Q: What does r2SCAN give for monoclinic La₂Ni₁₂P₅ in P2₁/m?
A: The unit cell volume (38 atoms) is 496.7 Å³.

Task: estimate the LDA result for trigonal BaLi₂S₂ in P3̄m1.
Answer: volume of the conventional unit cell 108.0 Å³, number of formula units Z 1 and volume per atom 21.61 Å³

Task: estimate the PBEsol result for monoclinic Pb₆C₅ in C2/m.
Answer: unit cell volume 386.9 Å³, number of formula units Z 2 and volume per atom 17.59 Å³

Task: estimate the r2SCAN+rVV10 result for tetragonal Rb₂Ca₂AsP in P4mm.
Answer: cell volume (6 atoms) 200.1 Å³

Q: What does r2SCAN give for tetragonal Mg₂HfPt₃ in P4/mmm?
A: The unit-cell volume is 99.78 Å³ and the number of atoms in the cell is 6.

Q: What does BLYP give for delafossite LaCuO₂ in R3̄m?
A: The volume of the unit cell (hexagonal axes) is 228.5 Å³ and the number of atoms in the cell is 12.

Q: What does PBEsol give for Sr3MoSe6 in C2/m?
A: The unit-cell volume is 567.4 Å³ and the number of formula units Z is 2.

Task: estimate the r2SCAN result for Ta2H in C2/m.
Answer: unit-cell volume (Z = 2) 76.08 Å³

Task: estimate the HSE06 result for orthorhombic LaLu₂Ga₂ in Fmmm.
Answer: volume of the unit cell (Z = 4) 532.3 Å³

Q: What does r2SCAN give for monoclinic PtGaSe in P2₁/c?
A: The volume of the unit cell is 225.4 Å³, the number of atoms in the cell is 12 and the volume per atom is 18.78 Å³.

Q: What does LDA give for GeF4 in I-43m?
A: The conventional cell volume is 126.6 Å³ and the number of atoms in the cell is 10.

Q: What does r2SCAN give for TaCo3 in P63/mmc?
A: The unit cell volume (Z = 2) is 93.22 Å³.